Computed values

crystal; symmetry; case; theory; remark; result
rhombohedral MgAl(BO3)(CO3); R3, rhombohedral; -; BSE on r2SCAN; -; B K-edge XLD 28.50 Mb
trigonal Mn4Nb2O9; P-3c1, trigonal; -; HSE06 hybrid DFT; -; computed smallest valence-to-conduction band separation at the same k-point 3.42 eV
orthorhombic YHfPt; Pnma, orthorhombic; -; r2SCAN meta-GGA; -; "plasma frequency 2.44 eV; root-mean-square Fermi velocity 2.77 ×10⁵ m/s; product of resistivity and mean free path 25.9 ×10⁻¹⁶ Ω m²; lowest plasma frequency ω_p 2.33 eV; maximum plasma energy ħω_p 2.54 eV; product of bulk resistivity and mean free path (ρ_0λ) along the optimal axis 23.6 ×10⁻¹⁶ Ω m²"
cubic Ca3Rh4Ge13; Pm-3n, cubic; -; r2SCAN meta-GGA; -; "per-atom electron population of the occupied Rh(4d) states 8.4; Rh 4d-band center vs. E_F (occupied states) -3.30 eV; per-atom electron population of the occupied Ge(4s) states 1.6; Ge 4s-band center vs. E_F (occupied states) -8.43 eV; per-atom electron population of the occupied Ge(4p) states 2.7; Ge 4p-band center vs. E_F (occupied states) -3.43 eV"
tetragonal BaAgF4; I4/mcm, tetragonal; -; r2SCAN meta-GGA; -; "electron DOS effective mass 18 m0; CB effective density of states at 300 K 1.9e+21 cm⁻³; energy separation to the next conduction band of the same spin 0.00 eV; effective mass of holes 24 m0; density of states effective mass of holes 18 m0; N_V (300 K) 2e+21 cm⁻³"
cubic Zr3FeO; Pm-3m, cubic; -; r2SCAN meta-GGA; "not the ground state; without LO-TO splitting"; ω_max(Γ) 536 1/cm
monoclinic Rb3Ce2ScS6; C2/m, monoclinic; -; r2SCAN+rVV10; -; "hole effective mass along the b axis 33 m0; hole effective mass along the a axis 34 m0"
monoclinic VSe4; C2/c, monoclinic; -; r2SCAN+rVV10 and HSE06; -; "ε_inf 7.89; ionic part of the relative permittivity 0.33; optical refractive index 2.81; birefringence Δn 0.656; optical reflectivity at photon energies below E_g 0.226; electronic polarizability α_e 20.3 Å³ per formula unit"
monoclinic CaAl4O7; C2/c, monoclinic; -; r2SCAN meta-GGA; -; "single-axis rms displacement u_rms (Ca, 298 K) 0.079 Å; single-axis rms displacement u_rms (Al, 298 K) 0.067 Å; single-axis rms displacement u_rms (O, 298 K) 0.082 Å"
rhombohedral CaIn2Sb2; R-3m, rhombohedral; -; r2SCAN+rVV10; -; "plasma frequency 0.95 eV; root-mean-square Fermi velocity 5.43 ×10⁵ m/s; product of resistivity and mean free path 305 ×10⁻¹⁶ Ω m²; lowest plasma frequency ω_p 0.77 eV; maximum plasma energy ħω_p 1.22 eV; product of bulk resistivity and mean free path (ρ_0λ) along the optimal axis 205 ×10⁻¹⁶ Ω m²"
cubic Y4SnBi3; Pm-3m, cubic; -; r2SCAN+rVV10; -; "lightness (L*) 65; CIELAB a* 2; b* (CIELAB color) -3; C* value in CIELAB color space 4"
tetragonal Ti3P; I-4, tetragonal; (110)-oriented surface; r2SCAN meta-GGA; -; surface energy 2.1 J/m²